* Ba2EuNpO6 [P-1]: r²SCAN+U unit-cell volume (20 atoms) 338.4 Å³
* MnFeO3 [R-3]: r²SCAN+U unit-cell volume (hexagonal axes) 615.0 Å³, number of atoms in the cell 60, volume per atom 10.25 Å³
* Co5Pt [Cmmm]: SevenNet-0 (machine-learned potential) unit-cell volume 140.5 Å³, number of atoms in the cell 12
* chlorine trifluoride [C2/m]: r²SCAN+rVV10 unit-cell volume (Z = 4) 223.8 Å³